Al3GaBi4 [P-43m] / PBEsol / conventional cell volume: 255.4 Å³ / number of atoms in the cell: 8
orthorhombic NbHfN$_2$ [Pmmn] / PBE / cell volume V: 89.42 Å³ / number of formula units Z: 2
orthorhombic InS [Pnnm] / MACE-MPA-0 (machine-learned potential) (remark: doubtful: it relaxed to a cell whose proportions differ from the given one's by over 8%) / conventional cell volume (8 atoms): 199.4 Å³
cubic CrTl$_2$KF$_6$ [Fm$\bar{3}$m] / r²SCAN / volume of the conventional unit cell: 680.8 Å³ / number of atoms in the cell: 40 / volume per atom: 17.02 Å³
monoclinic ordered Zr$_{0.25}$Ti$_{0.75}$Si [Cm] / HSE06 / volume of the conventional unit cell: 245.9 Å³ / number of atoms in the cell: 16
orthorhombic Ag$_8$Ba [Imm2] / PBEsol / cell volume V: 392.2 Å³ / number of atoms in the cell: 18 / volume per atom: 21.79 Å³
cubic InHfRh$_2$ [Fm$\bar{3}$m] / r²SCAN / conventional cell volume: 267.0 Å³ / number of formula units Z: 4 / volume per atom: 16.69 Å³
α-cristobalite SiO$_2$ [P4$_1$2$_1$2] / LDA / unit cell volume: 166.0 Å³ / number of formula units Z: 4
Cd3STe2 [P3m1] / r²SCAN / unit-cell volume (Z = 1): 190.6 Å³
cubic Al$_2$Ru$_3$Gd$_5$ [I2$_1$3] / PBE+U / unit cell volume: 920.8 Å³ / number of atoms in the cell: 40
monoclinic SnAlPtPdNiHf$_3$Sb [Cm] / r²SCAN / volume of the unit cell: 357.5 Å³ / number of formula units Z: 2
tetragonal GaInNa$_2$Se$_4$ [I$\bar{4}$] / OFR2 / unit cell volume (16 atoms): 445.8 Å³
trigonal Ca$_2$SrO$_3$ [P$\bar{3}$m1] / r²SCAN / volume of the conventional unit cell: 89.91 Å³ / number of formula units Z: 1
monoclinic Y$_4$O$_2$IBr$_3$ [Cm] / r²SCAN+D3(BJ) / volume of the unit cell: 530.0 Å³ / number of formula units Z: 2 / volume per atom: 26.50 Å³
SrPd2Ga [P63/mmc] / SevenNet-l3i5 (machine-learned potential) / cell volume V (Z = 2): 178.3 Å³
orthorhombic HfGeTe$_4$ [Cmc2$_1$] / r²SCAN+D4 / volume of the conventional unit cell: 722.4 Å³ / number of atoms in the cell: 24
hexagonal Nb$_2$ZrHf$_3$N$_6$ [P$\bar{6}$m2] / MS-PBEl / cell volume: 135.4 Å³ / number of atoms in the cell: 12 / volume per atom: 11.29 Å³
PtCuSn2 [P-3m1] / PBEsol / unit cell volume: 76.90 Å³ / number of formula units Z: 1
Ir7Ge2Si2 [P3m1] / r²SCAN / conventional cell volume (11 atoms): 167.2 Å³
La2PtCu3Ge4 [P-4m2] / r²SCAN / unit cell volume: 184.7 Å³ / number of atoms in the cell: 10
tetragonal Ag$_4$Cl$_3$Br [I$\bar{4}$2m] / PBEsol / unit cell volume: 420.8 Å³ / number of formula units Z: 2
monoclinic PuRb$_2$O$_2$Br$_4$ [C2/m] / PBEsol / unit cell volume: 546.9 Å³ / number of formula units Z: 2 / volume per atom: 30.38 Å³
trigonal NbHf$_5$C$_6$ [P$\bar{3}$m1] / r²SCAN / unit-cell volume (Z = 1): 147.1 Å³ / volume per atom: 12.26 Å³
tetragonal PbScMg$_2$ [P4/mmm] / rVV10 / volume of the unit cell (Z = 1): 91.99 Å³
monoclinic Al$_2$Sr$_2$SiO$_7$ [P2$_1$] / r²SCAN / conventional cell volume (Z = 2): 323.8 Å³
tetragonal SiZr$_3$O$_8$ [P$\bar{4}$m2] / MACE-MPA-0 (machine-learned potential) / unit cell volume: 135.0 Å³ / number of formula units Z: 1
GaAl2P2As [Cm] / PBE / unit cell volume: 521.4 Å³ / number of atoms in the cell: 24
rhombohedral AlZn$_2$Au$_4$Y [R$\bar{3}$m] / r²SCAN / volume of the unit cell (hexagonal axes, 24 atoms): 433.7 Å³
trigonal Cr$_3$Ti$_3$C$_4$ [P3m1] / r²SCAN (remark: doubtful) / cell volume V (Z = 1): 115.8 Å³ / volume per atom: 11.58 Å³
orthorhombic Hf$_3$CN$_2$ [Fmmm] / r²SCAN / volume of the unit cell (Z = 4): 285.5 Å³
cubic Li$_3$Sb / r²SCAN / cell volume V: 280.5 Å³ / number of formula units Z: 4
orthorhombic CdTe [Cmc2$_1$] / PET-OMAD-S (machine-learned potential) / unit cell volume (Z = 4): 274.2 Å³